First-principles data

With DFT (r2SCAN), we obtain for zinc-blende CdS (F-43m) a cell volume V of 203.6 Å³, a number of formula units Z of 4 and a volume per atom of 25.46 Å³.